r2SCAN meta-GGA run on Fe3CoB4 (space group Amm2) finished: bulk modulus = 268 GPa
r2SCAN meta-GGA run on orthorhombic SrPtSn2 (space group Cmcm) finished: bulk modulus = 69 GPa